compound & functional & spin moment of Mn [μB] \\
\hline
blythite (Mn$_{5}$Si$_{3}$O$_{12}$) & LAK & 4.42 \\